Simulation summary

With DFT-r2SCAN, we obtain for Ca5Ag4Zn (space group P4/mmm, #123) an imaginary part of the interband dielectric function at 0.5 eV of 18, an imaginary part of the interband dielectric function at 0.75 eV of 8.9, an imaginary part of the interband dielectric function at 1 eV of 5.0, an imaginary part of the interband dielectric function at 1.25 eV of 4.3, an imaginary part of the interband dielectric function at 1.5 eV of 5.8 and an imaginary part of the interband dielectric function at 2 eV of 6.5.
Calculations on C13H15ClO7 (space group P1, #1) with r²SCAN+rVV10 shifted to the HSE06 gap yield a direct absorption edge (α = 1 μm⁻¹) of 3.33 eV, a computed onset energy in excess of the band gap E_g of 0.19 eV, a direct absorption edge (α = 10 μm⁻¹) of 3.35 eV, an α at 589 nm (direct transitions only) of 0.00 per μm and an ideal solar cell efficiency for a 0.5 μm thick absorber with direct absorption only of 1.6 %.
With DFT-PBEsol, we obtain for TiMnFePt (space group Pmmm) a Debye temperature (elastic) of 349.3 K.
With r²SCAN+rVV10, we obtain for SrLaTeSe (space group R3m, #160) a Re ε_r at 633 nm wavelength of 2.3 and an Im(ε) at 633 nm of 1.6.